Simulation summary

SevenNet-l3i5 (machine-learned potential) run on AlNaSe2 in I4/mcm, no. 140 finished: cell volume = 376.1 Å³, number of formula units Z = 4
DFT (LDA) run on cubic CaTiO3 in Pm-3m finished: unit cell volume (Z = 1) = 55.20 Å³
rev-vdW-DF2 run on TiSi3C4 in Pmm2, no. 25 finished: conventional cell volume (Z = 1) = 98.92 Å³
DFT (r2SCAN) run on AlTi2InSb4 in R3m, no. 160 finished: volume of the unit cell (hexagonal axes) = 689.9 Å³, number of formula units Z = 3, volume per atom = 28.74 Å³
DFT (r2SCAN) run on MoV2N3 in R32, no. 155 finished: unit-cell volume (hexagonal axes) = 162.5 Å³, number of formula units Z = 3
PET-OMAD-S (machine-learned potential) run on K4I3Cl in Pm-3m finished: cell volume = 322.5 Å³, number of formula units Z = 1
hybrid DFT (HSE06) run on Ga2MoWO8F2 in P-4m2 finished: unit-cell volume = 185.1 Å³, number of atoms in the cell = 14
r2SCANh run on Ba2CdSeO6 in Fm-3m finished: volume of the unit cell (Z = 4) = 543.2 Å³